Calculated properties

Yb2Cu2Al (space group Immm)
functional: r2SCAN
absorption of a small sphere in water (400 to 700 nm): 26 μm²/μm³
absorption of a small sphere in water (700 to 1350 nm): 3.7 μm²/μm³

Bi2(SeO3)3 (space group P21/c), electrons
functional: HSE06
Seebeck coefficient at 600 K (doping 1e+18 per cm³): -690 μV/K
Seebeck coefficient at 600 K (doping 1e+19 per cm³): -492 μV/K
Seebeck coefficient at 600 K (doping 1e+20 per cm³): -294 μV/K
Seebeck coefficient at 600 K (doping 1e+21 per cm³): -103 μV/K

monoclinic ThZrF₈ (space group P2₁/c)
functional: r²SCAN shifted to the HSE06 gap
refractive index at long wavelengths: 1.55
electronic permittivity: 2.42
refractive index at 589 nm: 1.57
birefringence at long wavelengths: 0.019
birefringence at 589 nm: 0.020
Abbe number: 80

Y4Cu2ZnAl (space group R-3m)
functional: r2SCAN
permittivity at 633 nm (ε1): 0.47
permittivity at 633 nm (ε2): 14

ScMnPb (space group P63/mmc)
functional: TM
density of states within about 0.4 eV of the Fermi level: 0.830 states/eV per atom
spin polarisation near the Fermi level: -44.70 %
largest spin moment on one atom: 3.246 μB

cubic ZrRuZn₄ (space group F-43m)
functional: r2SCAN
nearest neighbours (Zn–Zn): 2.47 Å
nearest neighbours (Ru–Zn): 2.91 Å
nearest neighbours (Zr–Zn): 2.91 Å

B20 RhGe (space group P213), electrons
functional: HSE06 + SOC
Seebeck coefficient at 600 K (doping 1e+18 per cm³): 31 μV/K
Seebeck coefficient at 600 K (doping 1e+19 per cm³): 31 μV/K
Seebeck coefficient at 600 K (doping 1e+20 per cm³): 26 μV/K
Seebeck coefficient at 600 K (doping 1e+21 per cm³): -32 μV/K

rhombohedral Cs₆UO₆ (space group R-3)
functional: r²SCAN shifted to the HSE06 gap + SOC
onset of direct absorption at 1 per μm: 4.13 eV
calculated onset above band gap: 0.75 eV
onset of direct absorption at 10 per μm: 4.88 eV
direct absorption at 589 nm: 0.00 per μm
efficiency of an ideal solar cell 0.5 μm thick by direct absorption: 0.1 %

tetragonal SrAgAuSn₂ (space group I-4m2)
functional: r2SCAN
colour CIELAB (L*): 74
colour CIELAB (a*): -2
colour CIELAB (b*): -7
colour CIELAB (C*): 7

tetragonal BaMg₂Pb₂ (space group P4/nmm), hole carriers
functional: r²SCAN + SOC
remark: The undoped crystal's own electrons and holes change the coefficient by 10 μV/K or more up to 10²¹ per cm³ at 300 K, up to 10²¹ at 600 K and up to 10²¹ at 900 K, and the second set's often at heavier doping and lower temperature too. Those values, of which some even have their sign reversed, hang on the overlap, and on giving electrons and holes the same relaxation time. r2SCAN can close a real gap. HSE06 gives these bands no gap
Seebeck coefficient at 600 K (doping 1e+18 per cm³): -36 μV/K
Seebeck coefficient at 600 K (doping 1e+19 per cm³): -37 μV/K
Seebeck coefficient at 600 K (doping 1e+20 per cm³): -41 μV/K
Seebeck coefficient at 600 K (doping 1e+21 per cm³): -64 μV/K

Mo2Rh3Pt3 (space group Pm)
functional: r2SCAN
interband ε2 (3 eV): 30
interband ε2 (5 eV): 8.3

triclinic AgIrO₃ (space group P-1)
functional: r2SCAN
largest spin moment within a sphere: 0.57 μB

hexagonal LaCu₃Al₂ (space group P6/mmm)
functional: r2SCAN
density: 6.313 g/cm³
mean distance to the nearest neighbour: 2.628 Å
lattice constant a: 5.412 Å
lattice constant c: 3.977 Å
mean distance from the Cu site to its 8 nearest neighbours: 2.617 Å

tetragonal CaMg₃₀CoO₃₂ (space group P4/mmm)
functional: r²SCAN+U
energy above hull: 17 meV/atom
density: 3.68 g/cm³

TaPtGa (space group F-43m), Ge on Ga's site
functional: r²SCAN with HSE06 band edges
remark: further charges may be stable
transition level above valence band (+1/0): 1.62 eV
transition level below conduction band (+1/0): 0.01 eV

CdZnSb4 (space group P212121)
functional: r2SCAN
density: 5.50 g/cm³
energy above competing phases: 11 meV/atom
cohesive energy: 2.19 eV/atom

cubic Tl₂Pt₂O₇ (space group Fd-3m)
functional: r2SCAN
mean on site force constant (Tl): 179 N/m
mean on site force constant (Pt): 680 N/m
mean on site force constant (O): 240 N/m

CdSe (space group Fm-3m), +2% biaxial strain in the (001) plane
functional: HSE12
remark: doubtful
calculated smallest direct gap: 1.888 eV
experiment: unstrained CdSe (α, P63mc): band gap = 1.74 eV (298 K)

orthorhombic CuP₂Se (space group Pbca), arsenic substituting for selenium (As_Se)
functional: HSE06
transition level above valence band (0/-1): 0.67 eV
transition level below conduction band (0/-1): 0.79 eV

tetragonal Y₄Pt (space group I4/m)
functional: r2SCAN
largest spin moment within a sphere: 0.13 μB

orthorhombic V₁₂GaSn₃ (space group Pmmm), Sn-119 Mossbauer data
functional: r2SCAN
mean isomer shift against CaSnO3 or SnO2: 1.45 mm/s

monoclinic Cs₃InS₃ (space group C2/m)
functional: r²SCAN+rVV10
highest phonon frequency: 347 cm-1
highest longitudinal phonon frequency at gamma: 347 cm-1
mean phonon frequency: 123 cm-1
Debye temperature of the mean phonon frequency: 237 K
widest phonon gap: 55 cm-1
zero point energy: 23.0 meV/atom

Ca3Cu2Ga9 (space group Immm)
functional: r2SCAN
shear modulus: 45.9 GPa
Young's modulus: 112 GPa
density: 5.72 g/cm³
hydrostatic bulk modulus: 68.0 GPa

corundum-type divanadium trioxide (space group R-3c), uniaxial strain ε = +0.8% along [0001]
functional: PBEsol
density of states within about 0.2 eV of the Fermi level: 0.302 states/eV per atom
spin polarisation near the Fermi level: 11.20 %
largest spin moment on one atom: 0.869 μB
experiment: unstrained V2O3 (R-3c): ordered moment = 1.2 μB (for V)